With rev-vdW-DF2, we obtain for VMo2Se4Te2 (space group P3m1) a conventional cell volume (Z = 1) of 202.5 Å³. With mBEEF, we obtain for Ba<sub>2</sub>CaRuO<sub>6</sub> (space group #87) (remark: not the ground state) a conventional cell volume (Z = 2) of 296.4 Å³. Calculations on ScInTe3 (space group R3m) with r²SCAN+rVV10 yield a conventional cell volume (hexagonal axes, Z = 3) of 494.7 Å³. Calculations on Mg<sub>2</sub>AgAlSe<sub>4</sub> (space group #121) with DFT (LDA) yield a conventional cell volume of 388.8 Å³ and a number of atoms in the cell of 16. With DFT-r2SCAN, we obtain for MgCdAs<sub>4</sub> (space group #22) a conventional cell volume of 595.9 Å³ and a number of formula units Z of 4. Calculations on HfSi6C2Ge5 (space group R3m) with MACE-MPA-0 (machine-learned potential) yield a conventional cell volume (hexagonal axes) of 800.5 Å³ and a number of atoms in the cell of 42. With DFT-r2SCAN, we obtain for CaZr<sub>3</sub>Rh<sub>4</sub> (space group #166) a conventional cell volume (hexagonal axes) of 438.5 Å³ and a number of atoms in the cell of 24. With DFT-r2SCAN, we obtain for SnCN<sub>2</sub> (space group #166) a conventional cell volume (hexagonal axes) of 194.8 Å³, a number of atoms in the cell of 12 and a volume per atom of 16.23 Å³. With DFT-r2SCAN, we obtain for LiMn<sub>4</sub>Ir<sub>2</sub>Pt<sub>4</sub>Cu (space group #123) a conventional cell volume of 167.3 Å³ and a number of formula units Z of 1. Calculations on Cs<sub>2</sub>ScGaBr<sub>6</sub> (space group #225) with r²SCAN+rVV10 yield a conventional cell volume (Z = 4) of 1393 Å³. With DFT-r2SCAN, we obtain for BaLaPd<sub>2</sub>Ga<sub>2</sub> (space group #164) a conventional cell volume of 150.2 Å³ and a number of formula units Z of 1. Calculations on Cs<sub>2</sub>MgH<sub>4</sub> (space group #139) with DFT-r2SCAN yield a conventional cell volume of 273.3 Å³ and a number of formula units Z of 2. With r²SCAN+rVV10, we obtain for Rb<sub>2</sub>CuAuI<sub>6</sub> (space group #12) a conventional cell volume (20 atoms) of 765.4 Å³ and a volume per atom of 38.27 Å³. Calculations on CdBe<sub>3</sub>Se<sub>4</sub> (space group #4) with HSEsol yield a conventional cell volume (Z = 4) of 608.3 Å³ and a volume per atom of 19.01 Å³. With r²SCAN+rVV10, we obtain for C2H8NBr (space group P21/m) a conventional cell volume (24 atoms) of 223.4 Å³ and a volume per atom of 9.310 Å³. With DFT-r2SCAN, we obtain for BaWON<sub>2</sub> (space group #36) a conventional cell volume of 640.8 Å³ and a number of atoms in the cell of 40. Calculations on NH4In4Br5 (space group Cmm2) with r²SCAN+rVV10 yield a conventional cell volume of 649.9 Å³ and a number of atoms in the cell of 28. With DFT-PBEsol, we obtain for In<sub>4</sub>Ga<sub>2</sub>As<sub>5</sub>P (space group #8) (remark: doubtful: it relaxed to a cell whose proportions differ from the given one's by over 8%) a conventional cell volume (24 atoms) of 619.0 Å³ and a volume per atom of 25.79 Å³. Calculations on BiSb3Te6 (space group R3m) with optB86b-vdW yield a conventional cell volume (hexagonal axes) of 994.2 Å³ and a number of atoms in the cell of 30. Calculations on AlBiSc<sub>2</sub>O<sub>6</sub> (space group #155) with PW91 yield a conventional cell volume (hexagonal axes, 30 atoms) of 375.8 Å³. With DFT-r2SCAN, we obtain for PaCF (space group #186) a conventional cell volume (Z = 4) of 177.8 Å³. Calculations on Li<sub>2</sub>NiCoF<sub>6</sub> (space group #146) with r²SCAN+U yield a conventional cell volume (hexagonal axes) of 305.7 Å³ and a number of atoms in the cell of 30. With PET-OMAD-S+D3(BJ) (machine-learned potential), we obtain for YAgS<sub>2</sub> (space group #5) a conventional cell volume of 162.9 Å³ and a number of formula units Z of 2. With DFT-HSE06, we obtain for La3Y3MgIn2Al3 (space group Imm2) a conventional cell volume of 649.3 Å³ and a number of formula units Z of 2.